Task: estimate the HSE06 result for cubic pyrochlore AgSbO<sub>3</sub>.
Answer: E<sub>f</sub> -1.02 eV per atom

Q: What does PET-OMat-S (machine-learned potential) give for WCo<sub>5</sub> intermetallic (Amm2)?
A: The E<sub>f</sub> is 0.07 eV per atom.

Task: estimate the PBEsol result for LaNiCuSi (P-6m2).
Answer: E<sub>f</sub> -0.54 eV per atom

Q: What does r²SCAN+U give for Sr<sub>2</sub>LuFeO<sub>6</sub> (strontium lutetium iron oxide) (Fm-3m)?
A: The E<sub>f</sub> is -2.73 eV per atom.

Q: What does r²SCAN+rVV10 give for Ca<sub>2</sub>CdSnTe<sub>4</sub> (calcium cadmium tin telluride) (P4/mmm)?
A: The E<sub>f</sub> is -1.11 eV per atom.

Task: estimate the r2SCAN result for Sr3ZnIn2 (Cmmm).
Answer: E<sub>f</sub> -0.41 eV per atom

Q: What does r2SCAN give for La3Ni4Al4 (I-43m)?
A: The E<sub>f</sub> is -0.49 eV per atom.

Task: estimate the r²SCAN+U result for Al<sub>2</sub>VSi<sub>2</sub>O<sub>8</sub> (P-3).
Answer: E<sub>f</sub> -3.06 eV per atom

Q: What does r2SCAN give for Mg<sub>2</sub>Zn<sub>3</sub>O<sub>5</sub> (magnesium zinc oxide) (I4/mmm)?
A: The E<sub>f</sub> is -2.15 eV per atom.

Task: estimate the r²SCAN+U result for Na<sub>3</sub>Co(AsO<sub>4</sub>)(BO<sub>3</sub>) (P2<sub>1</sub>/m).
Answer: E<sub>f</sub> -1.91 eV per atom

Q: What does r2SCAN give for MgAu<sub>12</sub>In<sub>3</sub> intermetallic (P4/mmm)?
A: The E<sub>f</sub> is -0.18 eV per atom.

Task: estimate the r²SCAN+rVV10 result for Ba<sub>3</sub>BiBO<sub>3</sub> (P6<sub>3</sub>/mmc).
Answer: E<sub>f</sub> -2.53 eV per atom

Q: What does r²SCAN+SOC give for LiMoOsIn intermetallic (F-43m)?
A: The E<sub>f</sub> is -0.01 eV per atom.

Task: estimate the r²SCAN+U result for a random alloy of Mn0.214Mg0.786V2O6 (C2/m).
Answer: E<sub>f</sub> -2.49 eV per atom

Task: estimate the r²SCAN+rVV10 result for SiSO<sub>4</sub> (P1).
Answer: E<sub>f</sub> -2.04 eV per atom

Task: estimate the r2SCAN result for Ti<sub>3</sub>Pd<sub>4</sub>As<sub>4</sub> (titanium palladium arsenide) (I-42m).
Answer: E<sub>f</sub> -0.67 eV per atom